crystal; space group; case; functional; average lateral strain [%]
As5P3; #156; +3% uniaxial strain along [11-20]; r²SCAN+D3(BJ); -0.850
PtInSi; #129; +0.75% uniaxial strain along [110]; r²SCAN; -0.303
sodium yttrium oxide; #194; -2% uniaxial strain along [11-20]; r²SCAN; 0.416